Calculated properties

PBEsol predicts that Ta5VN6 (P-6, #174) has a unit cell volume (12 atoms) of 130.5 Å³.
PET-MAD-S 1.6 (machine-learned potential) gives HfMn2 (P63/mmc, #194) a volume of the unit cell of 165.1 Å³ and a number of formula units Z of 4.
r2SCAN predicts that Ca2YPt2 (P4/mbm, #127) has a cell volume (Z = 2) of 242.8 Å³.
r²SCAN+rVV10 predicts that Cu2MgSiTe4 (I-42m) has a unit cell volume of 438.9 Å³ and a number of atoms in the cell of 16.
r²SCAN+U gives MoO (P42/mmc) a cell volume (Z = 2) of 57.16 Å³.
HSE06 gives InGa3Al4P8 (R3m, #160) a cell volume V (hexagonal axes) of 1009 Å³ and a number of formula units Z of 3.
PET-MAD-S 1.6 (machine-learned potential) gives C14 Be2V (P63/mmc, #194) a unit-cell volume (12 atoms) of 115.9 Å³.
r2SCAN gives Cd2Zn4S5Te (P3) a unit cell volume of 272.9 Å³ and a number of atoms in the cell of 12.
r²SCAN+D4 gives Nd7O8Te2 (I4mm, #107) a unit cell volume (34 atoms) of 725.2 Å³ and a volume per atom of 21.33 Å³.
HSE06 predicts that Cr2InB2 (Cmmm, #65) has a volume of the unit cell (10 atoms) of 105.1 Å³ and a volume per atom of 10.51 Å³.
SevenNet-l3i5 (machine-learned potential) gives MgCdZnSe2S (P21, #4) a unit cell volume of 305.6 Å³, a number of formula units Z of 2 and a volume per atom of 25.47 Å³.
PBEsol gives Na2NiO2 (P-3m1) a cell volume (5 atoms) of 67.87 Å³.
r²SCAN+U predicts that KCuNiF6 (Ima2, #46) has a volume of the unit cell of 517.3 Å³ and a number of atoms in the cell of 36.
optB86b-vdW predicts that NaSnP (P63mc) has a unit cell volume (Z = 2) of 156.6 Å³ and a volume per atom of 26.10 Å³.
PBEsol gives Ti3Ta3Al2C4 (P3m1) a unit cell volume of 151.8 Å³ and a number of atoms in the cell of 12.
r2SCAN predicts that Rb2WBr6 (I4/mmm, #139) has a conventional cell volume of 598.5 Å³ and a number of atoms in the cell of 18.
r2SCAN gives Ca2PdSi (P21/m, #11) a unit cell volume (Z = 2) of 197.4 Å³ and a volume per atom of 24.68 Å³.
r²SCAN+rVV10 gives ZnNiTe (R3m, #160) a conventional cell volume (hexagonal axes, Z = 6) of 349.0 Å³ and a volume per atom of 19.39 Å³.
r2SCAN gives ScAlO3 (R3c, #161) a conventional cell volume (hexagonal axes, Z = 6) of 292.7 Å³ and a volume per atom of 9.758 Å³.
LDA gives MgAg2GeS4 (P-42m, #111) a volume of the conventional unit cell of 168.1 Å³ and a number of formula units Z of 1.
PBEsol predicts that BaTlO6I (P312, #149) has a unit-cell volume (Z = 1) of 149.1 Å³.
PBEsol predicts that hcp Ni (P63/mmc) has a unit cell volume of 20.81 Å³ and a number of atoms in the cell of 2.
MACE-MPA-0 (machine-learned potential) predicts that Ba2CuO3 (Immm, #71) has a cell volume V (Z = 2) of 210.2 Å³.
SevenNet-0 (machine-learned potential) gives Hf4NO (P21/c) a conventional cell volume (Z = 2) of 183.6 Å³ and a volume per atom of 15.30 Å³.
r²SCAN+rVV10 predicts that C16H14N6O (P-1, #2) has a unit cell volume of 712.6 Å³, a number of formula units Z of 2 and a volume per atom of 9.630 Å³.
PBEsol predicts that CdMnSe2 (Cm, #8) has a conventional cell volume (Z = 2) of 205.6 Å³.
BEEF-vdW predicts that Nb2IrPt5 (I4/mmm) has a unit cell volume (Z = 2) of 255.9 Å³.
HSE06 predicts that Cu2GaBSe4 (I-4, #82) has a unit cell volume of 311.7 Å³ and a number of atoms in the cell of 16.
PET-OMAD-S (machine-learned potential) predicts that Ru2IrNiSi8 (R3m) has a volume of the conventional unit cell (hexagonal axes) of 519.7 Å³ and a number of formula units Z of 3.
r2SCAN predicts that AgCrS2 (R-3m, #166) has a volume of the conventional unit cell (hexagonal axes) of 235.0 Å³ and a number of formula units Z of 3.
PBEsol predicts that Ga2NP (Pmm2, #25) has a conventional cell volume (12 atoms) of 183.1 Å³.
SevenNet-0+D3(BJ) (machine-learned potential) predicts that ZnCl2 (P42/nmc, #137) has a volume of the unit cell of 145.7 Å³ and a number of atoms in the cell of 6.